Simulation summary

Heusler HfRu2Sn (Fm-3m) by r2SCAN → unit cell volume (16 atoms) 262.6 Å³
zinc-blende ZnSe by r2SCAN+D3(BJ) → unit cell volume 177.8 Å³, number of atoms in the cell 8